Computed values

Ba3Cu2O5 [Cmcm] | r²SCAN | computed minimum direct energy gap 0.79 eV
MgZn4InAlO8 [Pm] | HSE06 | computed minimum direct energy gap 2.94 eV
InBS2 [R-3m] | HSE06 | computed minimum direct energy gap 2.31 eV | computed SOC-corrected band gap 2.18 eV
BiMgInBr6 [P-31c] | HSE06 | computed minimum direct energy gap 3.12 eV | computed SOC-corrected band gap 2.10 eV | computed minimum direct band gap with spin-orbit coupling 2.15 eV
Cr2(NH3)6(NH2)3I3 [P63/mmc] | HSE06 | computed minimum direct energy gap 4.78 eV | computed SOC-corrected band gap 4.77 eV
Tl2CdCoF6 [R-3m] | HSE06 | computed minimum direct energy gap 3.97 eV | computed SOC-corrected band gap 3.82 eV
SbNS [P21/c] | r²SCAN+rVV10 | computed minimum direct energy gap 1.87 eV | computed SOC-corrected band gap 1.39 eV
SnMoO2F6 [Amm2] | r²SCAN+U+rVV10 | computed minimum direct energy gap 4.15 eV
InGa2Te3 [C2/m] | HSE06 | computed minimum direct energy gap 1.39 eV
Li2MgSi [P-43m] | HSE06 | computed minimum direct energy gap 0.59 eV | computed SOC-corrected band gap 0.48 eV
Na6I5Br [C2/m] | r²SCAN+rVV10 | computed minimum direct energy gap 4.38 eV | computed SOC-corrected band gap 4.06 eV
C10H8CuN2O6PV [P-1] | r²SCAN+rVV10 | computed minimum direct energy gap 1.99 eV
Rb2SnGe3O9 [P63/m] | r²SCAN | computed minimum direct energy gap 3.81 eV | computed SOC-corrected band gap 3.61 eV
Sr3(BO3)P [P63/mmc] | HSE06 | computed minimum direct energy gap 3.16 eV
Pb2TiO(AsO4)2 [P21/c] | HSE06 | computed minimum direct energy gap 3.93 eV | computed SOC-corrected band gap 3.88 eV | computed minimum direct band gap with spin-orbit coupling 3.90 eV
Cs2TaI4Cl2 [C2/m] | HSE06 | computed minimum direct energy gap 1.57 eV
Ba6PtTi5O18 [P3m1] | r²SCAN | computed minimum direct energy gap 2.45 eV | computed SOC-corrected band gap 2.16 eV
AgBe2GaSe4 [I-42m] | HSE06 | computed minimum direct energy gap 2.67 eV
Cs3VF6 [P21/c] | HSE06 | computed minimum direct energy gap 3.73 eV
BiMg2VO6 [Pnma] | B3LYP | computed minimum direct energy gap 5.07 eV
CsNa(BF4)2 [R-3] | r²SCAN | computed minimum direct energy gap 8.86 eV
SiP2O7 [P63/m] | GW (G₀W₀@r²SCAN) | computed minimum direct energy gap 10.07 eV | Z_VBM 0.82 | QP weight at the CBM 0.87
ZnMnCr4Te8 [F-43m] | HSE06 | computed minimum direct energy gap 1.05 eV
PbNdInCl6 [P-31c] | HSE06 (remark: 4f levels left out) | computed minimum direct energy gap 4.33 eV